DFT results

trigonal ordered K0.5Li1.5O (P31m); r2SCAN+rVV10; net magnetic moment μ 0.00 Bohr magnetons per atom
In4Te2SeS (Cm), sheet, 2 layers; r2SCAN+D3(BJ); CBM effective mass 0.19 m_0
tetragonal KMoReO6 (P42/mmc), NSP calculation; DFT-r2SCAN; formation energy from the elements -2.01 eV per atom
hexagonal AgSb (P-6m2); PET-MAD-S 1.6 (machine-learned potential); lowest optical phonon frequency at Γ (imaginary shown as negative) 53.51 cm-1
orthorhombic Li2BeS2 (Fdd2); r2SCANh; net magnetic moment μ 0.00 Bohr magnetons per atom
ScNiIn2 (Cmcm), no spin; DFT-r2SCAN; modulus of rigidity 44 GPa; modulus of elasticity in tension 116 GPa
hexagonal ReOs3 (P63/mmc); DFT-r2SCAN; mass density 22.20 g/cm^3; formation energy with respect to competing phases -26 meV/atom; cohesive energy 8.07 eV per atom; density of states at the Fermi level 0.55 per eV per atom
triclinic BaSbO2(OH)3 (P-1); r2SCAN+rVV10; incompressibility 56 GPa
orthorhombic La2Al3Si (Pmm2); DFT-r2SCAN; net magnetic moment μ 0.00 Bohr magnetons per atom
KClO3 (P63mc); DFT-PBE; formation energy from the elements -0.70 eV per atom [lab value: KClO3 (monoclinic, P21/m): formation enthalpy -93.5 kcal/mol (298 K)]
rhombohedral thallium antimony sulfide (TlSbS2) (R3); r2SCAN, averaged at 300 K; avg. m_h* 0.82 m_0
rhombohedral Ga4AlAs2Sb3 (R3m), neutral Al_Sb defect (site 3 of 3), 30 atoms per supercell; DFT-PBE; mean outward relaxation of the nearest neighbours around the defect -0.129 Å; maximum host-atom displacement 0.146 Å